Computed values

Calculations on Ge2 O7 Sn2 (space group #5) with HSE yield a smallest HSE06 direct gap between the first and second conduction bands near the band edge (up to 5 eV) of 2.08 eV.